- Y3Ni2Ge4 in C2/m: r2SCAN distance to the convex hull 0.0 meV/atom, cohesive energy of the solid 4.97 eV atom⁻¹, DOS at E_F 0.38 per eV per atom, bare Sommerfeld coefficient 8.10 mJ/(mol K²), mass density 6.42 g/cc